Simulation summary

formula, space group, method, average distance from the Al site to its 6 nearest neighbors [Å]
Li2LaAlTe4, P2/m, r²SCAN, 2.920